BiMgPtO₆ (bismuth magnesium platinum oxide) (P4₂nm) by r²SCAN -> net moment 0.00 μB/formula unit
Ca₂CuAgCoO₂S₂ (I4̄m2) by HSE (remark: doubtful: the run may have ended in a false, metastable or unconverged electronic or spin state; another spin order may be lower) -> net moment 1.00 μB/formula unit